First-principles data

formula, symmetry, theory, computed least direct gap [eV], computed band gap with spin-orbit coupling [eV], computed least direct gap with spin-orbit coupling [eV]
yttrium indium telluride YInTe2, Amm2, HSE06, 0.41, 0.24, 0.27